K2RhTl in Fm-3m
functional: DFT (r2SCAN)
calculated band gap: 0.00 eV

LiScS2 in R-3m
functional: hybrid DFT (HSE06)
calculated band gap: 2.48 eV